DFT results

compound & symmetry & functional & calculated band gap [eV] \\
\hline
TiAuAl & F-43m & DD-r2SCANH & 1.00 \\